Calculated properties

CuGa2PS2 (I-4m2)
functional: PET-OMAD-S (machine-learned potential)
unit-cell volume (12 atoms): 226.7 Å³

AlBiO4 (Cmcm)
functional: SevenNet-l3i5 (machine-learned potential)
volume of the conventional unit cell: 298.5 Å³
number of atoms in the cell: 24

ellisite (Tl3AsS3)
functional: LDA
unit cell volume (hexagonal axes): 507.6 Å³
number of formula units Z: 3

Pb3SeTe2 (P-3m1)
functional: PET-MAD-S 1.6 (machine-learned potential)
volume of the conventional unit cell (6 atoms): 199.6 Å³
volume per atom: 33.27 Å³

cristobalite-type BAsO4 (I-4)
functional: PBEsol
unit-cell volume (12 atoms): 139.3 Å³
volume per atom: 11.61 Å³

BiCd2O2(PO4) (Pnma)
functional: r2SCAN
unit cell volume (40 atoms): 573.2 Å³

Ba2InGaO5 (Ima2)
functional: PBEsol
conventional cell volume (Z = 4): 559.0 Å³

Sc2GaN3 (P-3m1)
functional: MACE-MPA-0 (machine-learned potential)
conventional cell volume: 65.15 Å³
number of formula units Z: 1

NbVRe2 (Fm-3m)
functional: OFR2
cell volume V (16 atoms): 237.8 Å³

AlSi3PSe6 (R3m)
functional: r2SCAN+rVV10
unit cell volume (hexagonal axes, Z = 3): 861.6 Å³

CaCr2As2 (P-3m1)
functional: r2SCAN
remark: not the ground state
volume of the conventional unit cell: 108.1 Å³
number of atoms in the cell: 5

CaAl4O7 (C2/c)
functional: PET-MAD (a learned potential that was trained on r2SCAN), at its own relaxed structure and not DFT's
unit-cell volume: 597.6 Å³
number of formula units Z: 4